PET-OMat-S (machine-learned potential) predicts that Li₆S₂HCl (space group C2, no. 5) has a conventional cell volume of 342.6 Å³ and a number of formula units Z of 2. PBE predicts that Rb₃LuCl₆ (space group P2₁/c, no. 14) has a conventional cell volume of 701.6 Å³ and a number of formula units Z of 2. MACE-MPA-0 (machine-learned potential) predicts that CdHfSi₂O₇ (space group C2, no. 5) has a conventional cell volume (22 atoms) of 277.5 Å³. LDA predicts that Zn₃Te₂Se (space group Immm, no. 71) has a conventional cell volume of 245.3 Å³ and a number of atoms in the cell of 12. LAK predicts that Li₂AuSb (space group F4̄3m, no. 216) has a conventional cell volume (Z = 4) of 295.7 Å³. r²SCAN predicts that K₂CaH₄ (space group I4/mmm, no. 139) has a conventional cell volume (Z = 2) of 274.0 Å³. MS-PBEl predicts that Nb₅Pt (space group C2/m, no. 12) has a conventional cell volume of 207.8 Å³ and a number of atoms in the cell of 12. LAK predicts that AuAt (space group F-43m) has a conventional cell volume of 312.7 Å³, a number of formula units Z of 4 and a volume per atom of 39.09 Å³. PBEsol predicts that ZnSiBi₂ (space group P4/mmm, no. 123) has a conventional cell volume (Z = 1) of 92.43 Å³ and a volume per atom of 23.11 Å³. PBEsol gives Y2AlGaO6 (space group R3) a conventional cell volume (hexagonal axes) of 316.4 Å³ and a number of formula units Z of 3. HSE06 gives BiGeTe₃ (space group P3̄1m, no. 162) a conventional cell volume of 365.2 Å³, a number of formula units Z of 2 and a volume per atom of 36.52 Å³. r²SCAN gives CsInSnTe₄ (space group I4̄, no. 82) a conventional cell volume of 619.4 Å³ and a number of formula units Z of 2. r²SCAN gives Ba3Ta2O3S4 (space group P63) a conventional cell volume (Z = 2) of 559.8 Å³. r2SCAN+rVV10 predicts that AlSnPo (space group R-3m) has a conventional cell volume (hexagonal axes, Z = 6) of 614.3 Å³ and a volume per atom of 34.13 Å³. EAM (force field) gives Pd₂Pt₂Al (space group C2/m, no. 12) a conventional cell volume (Z = 2) of 148.4 Å³. PBE+D3(BJ) gives SrZn₂N₂ (space group P3̄m1, no. 164) a conventional cell volume of 67.33 Å³ and a number of atoms in the cell of 5. r²SCAN predicts that SnGe (space group I4̄m2, no. 119) has a conventional cell volume of 92.40 Å³ and a number of formula units Z of 2. HSE06+D3(BJ) gives HfZrTaTe₆ (space group Cm, no. 8) a conventional cell volume (Z = 2) of 491.3 Å³. PET-OMat-S (machine-learned potential) gives L21 LuCu₂In a conventional cell volume (Z = 4) of 279.2 Å³. PET-OMat-S (machine-learned potential) predicts that BSb (space group P63mc) has a conventional cell volume of 73.40 Å³, a number of atoms in the cell of 4 and a volume per atom of 18.35 Å³. r²SCAN gives V₃IrPt₂ (space group Imma, no. 74) a conventional cell volume (Z = 4) of 336.0 Å³. r²SCAN gives Pb₂CdTeO₆ (space group C2/c, no. 15) a conventional cell volume of 564.8 Å³ and a number of atoms in the cell of 40. PBEsol predicts that CdZnGe₂Sb₄ (space group I4̄, no. 82) has a conventional cell volume of 472.1 Å³, a number of atoms in the cell of 16 and a volume per atom of 29.51 Å³. HSE06 gives Sc₂(CHN₂)(CH₂O₂N)(OH)₂F₂ (space group P1, no. 1) a conventional cell volume (Z = 1) of 203.0 Å³.